DFT results

Mo2O4(P2O7) (Pnma, orthorhombic), interstitial copper by r2SCAN with HSE06 band edges (remark: further charges may be stable) → number of unpaired electrons per defect of charge +2 1, number of unpaired electrons per defect of charge +1 0.00, number of unpaired electrons per defect of charge 0 1
ZrSi2O6 (C2/c, monoclinic), oxygen vacancy, 8f site at (0.14, 0.5, 0.96) by r2SCAN with HSE06 band edges (remark: further charges may be stable) → number of unpaired electrons per defect of charge +2 0.00, number of unpaired electrons per defect of charge 0 0.00, number of unpaired electrons per defect of charge -1 1
Li2SnSe3 (Cc, monoclinic), antimony incorporated on the tin sublattice by r2SCAN+rVV10 with HSE06 band edges → number of unpaired electrons per defect of charge +1 0.00, number of unpaired electrons per defect of charge 0 1, number of unpaired electrons per defect of charge -1 0.00
MgCdSi2As4 (I-4), Mg vacancy by r2SCAN with HSE06 band edges (remark: further charges may be stable) → number of unpaired electrons per defect of charge -1 1, number of unpaired electrons per defect of charge -2 0.00
Ba6SrZr(BO3)6 (R-3, rhombohedral), oxygen vacancy, 18f site at (0.01, 0.26, 0.2) by r2SCAN with HSE06 band edges → number of unpaired electrons per defect of charge +2 0.00, number of unpaired electrons per defect of charge 0 0.00, number of unpaired electrons per defect of charge -1 1
LiTiF5 (C2/c, monoclinic), interstitial hydrogen by r2SCAN with HSE06 band edges → number of unpaired electrons per defect of charge +1 0.00, number of unpaired electrons per defect of charge 0 1, number of unpaired electrons per defect of charge -1 0.00
Lu3ScO6 (R-3, rhombohedral), lutetium self-interstitial by r2SCAN with HSE06 band edges → number of unpaired electrons per defect of charge +3 0.00, number of unpaired electrons per defect of charge +2 1, number of unpaired electrons per defect of charge +1 0.00, number of unpaired electrons per defect of charge 0 1, number of unpaired electrons per defect of charge -1 2
C6H5K2NaO7 (P-1, triclinic), chlorine incorporated on the oxygen sublattice, Wyckoff site 2i, x = 0.41, y = 0.09, z = 0.2 by r2SCAN+rVV10 with HSE06 band edges → number of unpaired electrons per defect of charge +1 0.00, number of unpaired electrons per defect of charge 0 1, number of unpaired electrons per defect of charge -1 0.00
Sr2Al2O5 (Ima2), Mg on Al's site, site 4a at 0 0 0.5 by r2SCAN with HSE06 band edges (remark: further charges may be stable; Its formation energy is below zero at every Fermi level, so either the crystal takes up this defect in bulk, or a competing phase that would limit it isn't listed) → number of unpaired electrons per defect of charge 0 1, number of unpaired electrons per defect of charge -1 0.00
Y2MoO3(SeO3)3 (P-1, triclinic), zirconium incorporated on the yttrium sublattice, Wyckoff site 2i, x = 0.2, y = 0.18, z = 0.17 by r2SCAN with HSE06 band edges (remark: further charges may be stable) → number of unpaired electrons per defect of charge +1 0.00, number of unpaired electrons per defect of charge 0 1
BaNbSbO6 (P-31c), interstitial O by r2SCAN with HSE06 band edges → number of unpaired electrons per defect of charge +3 1, number of unpaired electrons per defect of charge +2 0.00, number of unpaired electrons per defect of charge +1 1, number of unpaired electrons per defect of charge 0 0.00, number of unpaired electrons per defect of charge -2 0.00
Ca6GaN5 (P63/mcm, hexagonal), iron incorporated on the gallium sublattice by r2SCAN with HSE06 band edges (remark: further charges may be stable) → number of unpaired electrons per defect of charge +2 1, number of unpaired electrons per defect of charge +1 2